Simulation summary

When mercury indium sulfide thiospinel is calculated with r2SCAN+rVV10, the conventional cell volume (Z = 8) is 1293 Å³. When Ag2SbTe in P-6m2 is calculated with r2SCAN+SOC, the conventional cell volume (Z = 1) is 98.17 Å³ and the volume per atom is 24.54 Å³. When BAlSb2 in R3m is calculated with PET-OMAD-S (machine-learned potential), the conventional cell volume (hexagonal axes, 12 atoms) is 277.7 Å³ and the volume per atom is 23.14 Å³. We ran RPBE on NiPd3Ge2Si2 in Pm and found that its conventional cell volume is 125.1 Å³, its number of formula units Z is 1 and its volume per atom is 15.64 Å³. We ran MS0 on Hg4CdS3Se2 in I4mm and found that its conventional cell volume is 439.3 Å³, its number of atoms in the cell is 20 and its volume per atom is 21.96 Å³. When Sc20Zr7N26 in R3m is calculated with GGA-PBEsol, the conventional cell volume (hexagonal axes) is 1833 Å³ and the number of atoms in the cell is 159. We ran GGA-PBEsol on Co2LiGe in P4/mmm and found that its conventional cell volume is 43.43 Å³, its number of atoms in the cell is 4 and its volume per atom is 10.86 Å³. When Cs2ClBr in P4/mmm is calculated with MACE-MPA-0 (machine-learned potential), the conventional cell volume is 158.3 Å³ and the number of atoms in the cell is 4. We ran r2SCAN+rVV10 on SnO2 (tin dioxide) in Pnma and found that its conventional cell volume (Z = 4) is 153.7 Å³. We ran PET-OMat-S (machine-learned potential) on NbWMoC3 in Amm2 and found that its conventional cell volume is 130.6 Å³, its number of atoms in the cell is 12 and its volume per atom is 10.89 Å³. We ran LDA on AgInSe2 (silver indium selenide) in C2/m and found that its conventional cell volume (Z = 2) is 169.7 Å³ and its volume per atom is 21.21 Å³. When MgMnTe4 in P21/c is calculated with SevenNet-0 (machine-learned potential), the conventional cell volume (Z = 2) is 341.8 Å³ and the volume per atom is 28.49 Å³.